DFT results

Q: What does r2SCAN shifted to the HSE06 gap give for pinchite (Hg5O4Cl2)?
A: The refractive index along the a axis at 589 nm is 2.38, the RI at 589 nm (along b) is 2.38 and the refractive index n in the crystallographic c direction at λ = 589 nm is 2.41.

Q: What does r2SCAN+rVV10 shifted to the HSE06 gap give for Cs4NiAs2 in R-3m?
A: The n_o(589 nm) is 2.11 and the refractive index n in the crystallographic c direction at λ = 589 nm is 4.89.

Task: estimate the r2SCAN+rVV10 shifted to the HSE06 gap result for K3CeU2Se6 in C2/m.
Answer: 589 nm refractive index along an indicatrix axis inclined at 40° to b 1.89, index of refraction at 40° to the a-axis for a wavelength of 589 nm 1.89 and index of refraction at 589 nm for light polarized perpendicular to the ab-plane 2.27

Q: What does r2SCAN shifted to the HSE06 gap give for CsKNp2O7 in P4/mmm?
A: The n_o(589 nm) is 2.21 and the refractive index n in the crystallographic c direction at λ = 589 nm is 2.15.